First-principles data

Zn2Ge3O8 in P4332 by r²SCAN shifted to the HSE06 gap → onset of direct absorption at 10 per μm 5.46 eV, direct absorption at 589 nm 0.00 per μm, efficiency of an ideal solar cell 0.5 μm thick by direct absorption 0.0 %
HeZn₆O₆ in #200 by r²SCAN shifted to the HSE06 gap → onset of direct absorption at 10 per μm 3.75 eV, direct absorption at 589 nm 0.00 per μm, efficiency of an ideal solar cell 0.5 μm thick by direct absorption 3.8 %